Computed values

r2SCAN+rVV10 gives Cs4Pr3BiS8 (R-3m) a hole effective mass in the ab plane of 1.0 m_e and a m*h,∥c of 4.2 m_e.

As measured, Ru (hcp, P63/mmc) has a linear thermal expansion coefficient of 6.7 10⁻⁶/K (in the basal plane, 300 K). As measured, Ru (hexagonal, P63/mmc) has a linear thermal expansion coefficient of 8.6 10⁻⁶/K (along c, 298 K). r²SCAN gives Ru (P63/mmc, #194) an αa (300 K) of 9.4 ppm/K, a coefficient of linear thermal expansion (CLTE) parallel to b at 300 K of 9.4 ppm/K and a linear thermal expansion coefficient along the c axis at 300 K of 5.6 ppm/K.

GGA-PBEsol gives Mo5Ge3 (I4/mcm) (-0.75% uniaxial strain along [110]) a DOS near EF (about ±0.4 eV) of 0.676 states/eV per atom, an energy difference ΔE with respect to the unstrained lattice of 0.853 meV atom⁻¹ and a σ (uniaxial, tension positive) of -2.454 GPa.

r²SCAN gives RuB2 (Pmmn, #59) a highest phonon energy ħω_max of 100 meV.

r2SCAN+rVV10 with HSE06 band edges predicts that a cubic AlSb(110)/cubic CaTe(100) junction has a valence-band offset (AlSb minus CaTe) of 0.422 eV and a conduction-band offset (AlSb minus CaTe) of -0.0479 eV.

r²SCAN gives Sc3GaO6 (Cmc21, #36) (remark: signs depend on the cell's orientation) a r33 of 2.85 pm/V, a r23 of -0.97 pm/V, a r13 of -0.86 pm/V, a r51 of -0.83 pm/V and a r42 of -0.56 pm/V.

r²SCAN predicts that ZrTiAl (Cmcm, #63) has a zirconium 4d occupation number per atom of 3.2, a centre of gravity of the occupied Zr 4d states with respect to the Fermi energy of -1.57 eV, a titanium 3d occupation number per atom of 2.8, a centre of gravity of the occupied Ti 3d states with respect to the Fermi energy of -1.11 eV, an aluminum 3p occupation number per atom of 2.4 and a centre of gravity of the occupied Al 3p states with respect to the Fermi energy of -2.26 eV.

GGA-PBEsol predicts that Sc6AlGaSi4 (C2/m) (+1.6% biaxial strain in the (001) plane, other dimensions held) has a softest optical mode frequency at q = 0 (negative if unstable) of 92.39 cm^-1.

r²SCAN predicts that Ba2Cu7(AsO4)6 (P-1) (at 300 K) has an ω at 50% κph accumulation of 38 cm^-1 and an ω at 90% κph accumulation of 144 cm^-1.

r²SCAN gives NiPd3S4 (P42/m, #84) a hole effective mass in the ab plane of 1.3 m_e and a m*h,∥c of 1.4 m_e.

r²SCAN predicts that NbFe6Ge6 (P6/mmm, #191) has a bulk elastic modulus of 148 GPa.

r²SCAN gives a complex of a F vacancy defect and O on the F site in fluorite CaF2 (remark: the host may rearrange around O_F–v_F(+2)) a (1+/2+) defect level above the top of the valence band of 0.41 eV.

GGA-PBEsol gives ordered Mg0.25Cd0.75S (P3m1, #156) a V/N of 24.2 A^3/atom.

r2SCAN+rVV10 shifted to the HSE06 gap predicts that C3H10N10O (P-1, #2) has a threshold energy for direct absorption of 1 per micrometer of 4.73 eV, a theoretical optical absorption onset relative to Eg of 0.72 eV, a threshold energy for direct absorption of 10 per micrometer of 4.79 eV, a 589 nm absorption coefficient due to k-conserving transitions of 0.00 per μm and a maximum theoretical PV efficiency for a 0.5-micrometer-thick absorber (direct absorption only) of 0.0 %.

AFQMC gives BSF (P21/m, #11) a cohesive energy per atom of 4.814 eV/atom.

HLE16 predicts that ordered AlP0.4As0.6 (R3m, #160) has an electron effective mass of 0.43 m_e.